Computed values

RbFeZrSe3 (space group P21/m); r2SCAN+rVV10 shifted to the HSE06 gap; long-wavelength refractive index: 2.81; high-frequency relative permittivity: 7.92; real part of the complex refractive index at 589 nm: 3.10; static electronic birefringence: 0.598; birefringence (λ = 589 nm): 0.987; energy at which direct absorption first reaches 1 per micrometre: 0.94 eV
graphitic ZnO; r2SCAN shifted to the HSE06 gap; long-wavelength refractive index: 1.96; high-frequency relative permittivity: 3.82; real part of the complex refractive index at 589 nm: 2.03; static electronic birefringence: 0.015; birefringence (λ = 589 nm): 0.005; Abbe number V_d: 14; vs experiment: ZnO (P63mc): refractive index 2.02 (average, white pigment), electronic permittivity 3.7 (optical frequencies); ZnO (zincite, P63mc): size of the birefringence 0.016 (at 589 nm, natural crystal, 99.63% ZnO)
Cr2ScK3Se6 (space group C2/m, monoclinic); r2SCAN shifted to the HSE06 gap; long-wavelength refractive index: 2.58; high-frequency relative permittivity: 6.67; real part of the complex refractive index at 589 nm: 3.14; static electronic birefringence: 0.279; birefringence (λ = 589 nm): 0.708; energy at which direct absorption first reaches 1 per micrometre: 2.17 eV
CaNH (space group Pnma, orthorhombic); r2SCAN shifted to the HSE06 gap; long-wavelength refractive index: 1.96; high-frequency relative permittivity: 3.85; real part of the complex refractive index at 589 nm: 2.03; static electronic birefringence: 0.044; birefringence (λ = 589 nm): 0.036; energy at which direct absorption first reaches 1 per micrometre: 2.88 eV